| Compound | Space group | System | Functional | Intrinsic resistivity at 300 K [μΩ·cm] |
|---|---|---|---|---|
| Mo2Nb2CN3 | Pmm2 | in the Ta2Nb2CN3 lattice | r2SCAN | 21.3 |
| Hf2TiCN2 | Imm2 | - | PBEsol | 15.5 |
| Ti3CN2 | P-3m1 | - | r2SCAN | 16.6 |
| LaRu2Ga2B | P4/mmm | - | PBEsol | 24.3 |
| Lu2Cu2In | P4/mbm | - | r2SCAN | 29.0 |
| CaNbO3 | Pnma | - | r2SCAN | 23.0 |
| Ta2NbMoC3 | R3m | - | PBEsol | 57.4 |
| Ti4GaC2Se | P-6m2 | - | PBEsol | 18.4 |